| Compound | Symmetry | Case | Functional | Remark | Result | measured |
|---|---|---|---|---|---|---|
| KNa2P | Fm-3m | - | DFT (LDA) | without LO-TO splitting | highest phonon wavenumber at q = 0 (without LO–TO splitting) 175 cm^-1 | - |
| Mn2Ir5GaB2 | P4/mbm | - | DFT-r2SCAN | - | maximum integrated spin magnetization within an atomic sphere 4.04 μB; energy difference E_non-AM − EAM between the most stable non-altermagnetic and altermagnetic orders -63 meV per magnetic atom | - |
| CdSbSe2Cl | C2/m | - | r2SCAN+rVV10, without spin-orbit coupling, at 300 K | - | conduction-band density of states effective mass 0.37 m_e; hole density-of-states effective mass 2.08 m_e | - |
| Bi2S3(0001) slab | R-3m | S termination above Bi, from the bulk band edges | DFT-HSE06 | - | surface electron affinity 5.25 eV | - |
| RuB2 | Pmmn | - | r2SCAN+SOC | The undoped crystal's own electrons and holes change the coefficient by 10 μV/K or more up to 10²¹ per cm³ at 300 K, up to 10²¹ at 600 K and up to 10²¹ at 900 K, and the second set's often at heavier doping and lower temperature too. Those values, of which some even have their sign reversed, hang on the overlap, and on giving electrons and holes the same relaxation time. r2SCAN can close a real gap. HSE06 gives these bands no gap | ratio of a-axis electrical conductivity to relaxation time at 300 K without doping 210 ×10¹⁸ per Ω m s; ratio of a-axis electrical conductivity to relaxation time at 600 K without doping 220 ×10¹⁸ per Ω m s; ratio of a-axis electrical conductivity to relaxation time at 900 K without doping 220 ×10¹⁸ per Ω m s; b-axis electrical conductivity per relaxation time σ/τ of the undoped material at 300 K 370 ×10¹⁸ per Ω m s; b-axis electrical conductivity per relaxation time σ/τ of the undoped material at 600 K 370 ×10¹⁸ per Ω m s; b-axis electrical conductivity per relaxation time σ/τ of the undoped material at 900 K 370 ×10¹⁸ per Ω m s | - |
| Nb6C5N | P-31m | neutral nitrogen antisite on the carbon site (site 3 of 3), 36-atom cell, from the pure elements | DFT-r2SCAN | - | ΔEf -1.62 eV | - |
| ordered Sr0.5Ca0.5SiP2 | I-4 | - | DFT-r2SCAN | - | Raman shift Δν̃ of the most intense peak 220 cm^-1; percentage of the total Raman spectral area in the strongest line 22; scattering efficiency of the strongest Raman line 650 ×10⁻⁹ per cm per sr; summed Raman efficiency ΣS_i (all peaks) 3000 ×10⁻⁹ per cm per sr; average ion-clamped dielectric constant 8.59 | - |
| TaAl3 | Pmmn | - | DFT-r2SCAN | - | total DOS at the Fermi energy calculated with SOC 0.04 per eV per atom; E_coh with spin-orbit coupling 4.90 eV/atom | TaAl3 (DO22, I4/mmm): cohesive energy 4.79 eV per atom (derived from heat of formation) |
| Sr2Ir4InGe3 | P-4m2 | - | PET-OMat-S (machine-learned potential) | - | G_Hill 40.97 GPa; aggregate Young's modulus Y (VRH) 109.8 GPa; C11 156.3 GPa; C12 85.60 GPa; C13 94.66 GPa; C33 164.3 GPa | - |
| AuBO2 | Cc | - | MACE-MPA-0 (machine-learned potential) | - | B0 40 GPa | - |
| Mo2RuB2 | Pnnm | - | DFT-r2SCAN | - | elastic tensor component C44 207 GPa; elastic tensor component C55 210 GPa; elastic tensor component C66 126 GPa | - |
| ZnTa2O6 | Pbcn | F on O's site, site 8d at 0.22 0.46 0.57 | r2SCAN with HSE06 band edges | - | ε(1+/0) − Ev 4.63 eV; Ec − ε(1+/0) 0.02 eV | - |
| ordered Ga0.4In0.6N | R3m | - | DFT-r2SCAN | - | formation energy from the elements -0.23 eV/atom | - |
| ordered GaTe0.5Se0.5 | P-6m2 | - | ensemble Monte Carlo (on r2SCAN's valleys corrected by HSE06) | - | (v_peak − vd(2E_peak))/v_peak for electrons 22 %; electron vd,max 1.03 10⁷ cm/s; field strength at which the electron drift velocity rises to 90% of its maximum 13 kV/cm; μe along the field (Monte Carlo) 1100 cm² V⁻¹ s⁻¹; field Ep at the maximum of the electron velocity-field characteristic 18 kV/cm; average carrier energy for electrons under a 20 kV/cm applied field 0.157 eV | - |
| TeO2 | Fdd2 | - | DFT-r2SCAN | - | elastic tensor component C11 48.2 GPa; elastic tensor component C12 37.1 GPa; elastic tensor component C13 23.8 GPa; elastic tensor component C22 145 GPa; elastic tensor component C23 16.1 GPa; elastic tensor component C33 41.4 GPa | - |
| ordered CdGeAs1.5P0.5 | C2 | cobalt replacing germanium | r2SCAN+rVV10 with HSE06 band edges | - | ε(1−/2−) − Ev 0.60 eV; Ec − ε(1−/2−) 0.22 eV | - |
| Na4CuTeO6 | P2/c | - | DFT-r2SCAN | the magnetic order is undecided | magnetic moment 0.08 μB per atom | - |
| Sr2Ta2O7 | Cmc2_1 | -1.5% uniaxial strain along [010] | DFT-r2SCAN | - | d_max from O to its first coordination shell 2.198 angstrom; average strain perpendicular to the loading direction 0.197 % | - |
| Sr2Pd4BiSb3 | P-4m2 | - | DFT-r2SCAN | - | size of the Bi NMR quadrupolar coupling CQ 553 MHz; frequency of the uppermost Bi NQR line 92.2 MHz | - |
| C16H4Br4N4 | P-1 | - | HSE06+D3 | - | V/N 14.2 Å3/atom | - |
| amorphous Hf0.1Te0.9O2 | - | - | r2SCAN+rVV10 | a learned potential made the glass | harmonic lattice specific heat CV at 100 K 0.176 J/g·K; harmonic lattice specific heat CV at 150 K 0.243 J/g·K; harmonic lattice specific heat CV at 200 K 0.292 J/g·K; harmonic lattice specific heat CV at 250 K 0.329 J/g·K; harmonic lattice specific heat CV at 300 K 0.355 J/g·K; harmonic lattice specific heat CV at 400 K 0.390 J/g·K | - |
| ordered Sn0.25Ge0.75O2 | Immm | germanium monovacancy, site 2b at 0 0.5 0.5 | r2SCAN with HSE06 band edges | further charges may be stable | ZPL of the conduction-band-to-defect transition (initial charge state -1) 1.78 eV; E_rel (e⁻ capture at q = -1) 0.42 eV; mean energy of the phonons coupled to electron capture by a center of charge -1 66 meV; lower-bound Huang-Rhys factor for capture of an electron by the defect with charge -1 6.3; classical activation energy for non-radiative electron capture by a centre of charge -1 1.11 eV; PL peak position for radiative electron capture by the -1 charge state 1.36 eV | - |
| xenotime HoPO4 | - | - | BLYP | - | C33 346 GPa; C44 70.2 GPa; C66 20.8 GPa | - |
| Mn3Ga2Al | Cmmm | - | DFT-r2SCAN | - | V/N 14.0 Å3/atom | - |
| LiSrCoF6 | P2_1/c | at 300 K | r2SCAN+U | - | volumetric heat capacity at constant volume 2.72 MJ/(m³ K) | - |
| Ta2V2AlSn | C2/m | - | MACE-MPA-0 (machine-learned potential) | - | highest Γ-point phonon frequency of the simulation cell 414.8 cm^-1; ΔH_mix relative to TaVSn (Imma) and TaVAl (Imma) -21.12 meV/atom | - |
| RhVO4(112) slab | Cmcm | a half layer of O termination above a half layer of O and O, from the bulk band edges | DFT-r2SCAN | - | surface electron affinity 6.16 eV | - |
| Rb2SrPaS4 | P2/m | - | r2SCAN+rVV10 | - | mean Bader charge on rubidium atoms 0.80 e; mean Bader charge on strontium atoms 1.52 e; mean Bader charge on protactinium atoms 2.25 e; mean Bader charge on sulfur atoms -1.34 e | - |
| ZrCu2Ge2 | I4/mmm | - | DFT-r2SCAN | - | Zr 4d projected DOS at the Fermi level (states/eV per Zr atom) 0.74; Cu 3d projected DOS at the Fermi level (states/eV per Cu atom) 0.092; Ge 4s projected DOS at the Fermi level (states/eV per Ge atom) 0.095; Ge 4p projected DOS at the Fermi level (states/eV per Ge atom) 0.15 | - |
| CeS | Fm-3m | - | DFT-r2SCAN | - | a-axis length 5.808 angstrom | a = 5.78 Å (NaCl type) |
| Sr2SiTe2Se2 | P2_1/m | at 300 K | r2SCAN+rVV10 | - | κph ∥ a 0.52 W m-1 K-1; κ_lat (b axis) 0.61 W m-1 K-1; c-axis lattice thermal conductivity 0.66 W m-1 K-1 | - |
| PtRhB2 | I-4m2 | at 4.5 GPa | DFT (LDA) | - | V/N 12.7 Å3/atom | - |